compound & symmetry & functional & largest Ru–ligand distance in the first coordination shell [Å] \\
\hline
Sc$_8$Ru$_6$CoRh & Cmmm, orthorhombic & DFT-r2SCAN & 2.769 \\